Computed values

CuITe (P2_1/c, No. 14) was studied in r2SCAN+rVV10, where its m*_DOS,e equals 0.98 m0, its effective electron mass m_n* in the direction of lowest mass equals 0.34 m0, its electron effective mass in the heaviest direction equals 1.44 m0, its energy separation to the next conduction band at the CBM equals 0.60 eV, its DOS effective mass m_d* for holes equals 2.74 m0 and its m_h* along the lightest direction equals 0.72 m0.